Simulation summary

Task: estimate the r2SCAN meta-GGA result for Au2InSb [Pm].
Answer: plasma frequency 7.37 eV, rms Fermi velocity 10.9 ×10⁵ m/s, resistivity times mean free path 10.5 ×10⁻¹⁶ Ω m², lowest plasma frequency 6.53 eV, highest plasma frequency 7.87 eV and resistivity times mean free path along best axis 9.45 ×10⁻¹⁶ Ω m²

Q: What does r2SCAN meta-GGA give for tetragonal AgCo<sub>2</sub>Ti<sub>3</sub> [No. 123]?
A: The plasma frequency is 3.73 eV, the rms Fermi velocity is 3.55 ×10⁵ m/s, the resistivity times mean free path is 13.4 ×10⁻¹⁶ Ω m², the lowest plasma frequency is 2.90 eV, the highest plasma frequency is 4.08 eV and the resistivity times mean free path along best axis is 11.1 ×10⁻¹⁶ Ω m².

Task: estimate the r2SCAN meta-GGA result for Nb3S4 [P63/m].
Answer: plasma frequency 1.72 eV, rms Fermi velocity 2.04 ×10⁵ m/s, resistivity times mean free path 40.7 ×10⁻¹⁶ Ω m², lowest plasma frequency 0.86 eV, highest plasma frequency 2.73 eV and resistivity times mean free path along best axis 18.1 ×10⁻¹⁶ Ω m²

Q: What does r2SCAN meta-GGA give for monoclinic AlCoSi [No. 11]?
A: The plasma frequency is 4.27 eV, the rms Fermi velocity is 4.32 ×10⁵ m/s, the resistivity times mean free path is 12.8 ×10⁻¹⁶ Ω m², the lowest plasma frequency is 4.01 eV, the highest plasma frequency is 4.54 eV and the resistivity times mean free path along best axis is 11.1 ×10⁻¹⁶ Ω m².

Q: What does r2SCAN meta-GGA give for monoclinic Ti<sub>5</sub>O<sub>2</sub> [No. 15]?
A: The plasma frequency is 1.83 eV, the rms Fermi velocity is 2.11 ×10⁵ m/s, the resistivity times mean free path is 32.9 ×10⁻¹⁶ Ω m², the lowest plasma frequency is 1.61 eV, the highest plasma frequency is 2.15 eV and the resistivity times mean free path along best axis is 24.5 ×10⁻¹⁶ Ω m².

Task: estimate the r2SCAN meta-GGA result for monoclinic Sc<sub>3</sub>Y<sub>2</sub>S<sub>7</sub> [No. 12].
Answer: plasma frequency 2.07 eV, rms Fermi velocity 5.25 ×10⁵ m/s, resistivity times mean free path 61.3 ×10⁻¹⁶ Ω m², lowest plasma frequency 0.74 eV, highest plasma frequency 3.19 eV and resistivity times mean free path along best axis 26.7 ×10⁻¹⁶ Ω m²

Q: What does r2SCAN+U give for trigonal Ir<sub>2</sub>NiF<sub>9</sub> [No. 150]?
A: The plasma frequency is 0.29 eV, the rms Fermi velocity is 0.48 ×10⁵ m/s, the resistivity times mean free path is 315 ×10⁻¹⁶ Ω m², the lowest plasma frequency is 0.26 eV, the highest plasma frequency is 0.30 eV and the resistivity times mean free path along best axis is 299 ×10⁻¹⁶ Ω m².

Q: What does r2SCAN meta-GGA give for orthorhombic Ta<sub>2</sub>TiHfB<sub>4</sub> [No. 25]?
A: The plasma frequency is 4.09 eV, the rms Fermi velocity is 4.15 ×10⁵ m/s, the resistivity times mean free path is 13.9 ×10⁻¹⁶ Ω m², the lowest plasma frequency is 2.78 eV, the highest plasma frequency is 5.69 eV and the resistivity times mean free path along best axis is 7.13 ×10⁻¹⁶ Ω m².

Task: estimate the r2SCAN meta-GGA result for tetragonal Zn<sub>2</sub>Ir<sub>2</sub>BaB [No. 123].
Answer: plasma frequency 3.77 eV, rms Fermi velocity 5.44 ×10⁵ m/s, resistivity times mean free path 19.5 ×10⁻¹⁶ Ω m², lowest plasma frequency 3.75 eV, highest plasma frequency 3.81 eV and resistivity times mean free path along best axis 18.4 ×10⁻¹⁶ Ω m²

Q: What does r2SCAN meta-GGA give for orthorhombic IrSr<sub>2</sub>B<sub>10</sub> [No. 55]?
A: The plasma frequency is 2.72 eV, the rms Fermi velocity is 3.93 ×10⁵ m/s, the resistivity times mean free path is 29.0 ×10⁻¹⁶ Ω m², the lowest plasma frequency is 2.18 eV, the highest plasma frequency is 3.51 eV and the resistivity times mean free path along best axis is 18.2 ×10⁻¹⁶ Ω m².

Task: estimate the r2SCAN meta-GGA result for Sc2RuCu [P4/mmm].
Answer: plasma frequency 5.34 eV, rms Fermi velocity 5.87 ×10⁵ m/s, resistivity times mean free path 10.4 ×10⁻¹⁶ Ω m², lowest plasma frequency 5.16 eV, highest plasma frequency 5.42 eV and resistivity times mean free path along best axis 9.77 ×10⁻¹⁶ Ω m²

Q: What does r2SCAN meta-GGA give for orthorhombic NiFeLa [No. 74]?
A: The plasma frequency is 2.28 eV, the rms Fermi velocity is 2.15 ×10⁵ m/s, the resistivity times mean free path is 21.7 ×10⁻¹⁶ Ω m², the lowest plasma frequency is 1.88 eV, the highest plasma frequency is 2.67 eV and the resistivity times mean free path along best axis is 15.8 ×10⁻¹⁶ Ω m².

Task: estimate the r2SCAN meta-GGA result for orthorhombic Hf<sub>4</sub>GeC<sub>2</sub> [No. 63].
Answer: plasma frequency 3.49 eV, rms Fermi velocity 4.72 ×10⁵ m/s, resistivity times mean free path 19.6 ×10⁻¹⁶ Ω m², lowest plasma frequency 2.80 eV, highest plasma frequency 4.24 eV and resistivity times mean free path along best axis 13.4 ×10⁻¹⁶ Ω m²

Q: What does r2SCAN meta-GGA give for monoclinic Fe<sub>3</sub>Y<sub>4</sub>B<sub>6</sub> [No. 12]?
A: The plasma frequency is 1.39 eV, the rms Fermi velocity is 1.91 ×10⁵ m/s, the resistivity times mean free path is 51.6 ×10⁻¹⁶ Ω m², the lowest plasma frequency is 1.22 eV, the highest plasma frequency is 1.64 eV and the resistivity times mean free path along best axis is 37.1 ×10⁻¹⁶ Ω m².

Task: estimate the r2SCAN meta-GGA result for tetragonal Ni<sub>4</sub>ZrSi<sub>2</sub> [No. 136].
Answer: plasma frequency 2.91 eV, rms Fermi velocity 2.41 ×10⁵ m/s, resistivity times mean free path 15.2 ×10⁻¹⁶ Ω m², lowest plasma frequency 2.82 eV, highest plasma frequency 3.08 eV and resistivity times mean free path along best axis 13.9 ×10⁻¹⁶ Ω m²

Q: What does r2SCAN meta-GGA give for tetragonal Al<sub>2</sub>CuY<sub>3</sub> [No. 123]?
A: The plasma frequency is 3.40 eV, the rms Fermi velocity is 4.08 ×10⁵ m/s, the resistivity times mean free path is 19.5 ×10⁻¹⁶ Ω m², the lowest plasma frequency is 3.31 eV, the highest plasma frequency is 3.58 eV and the resistivity times mean free path along best axis is 17.5 ×10⁻¹⁶ Ω m².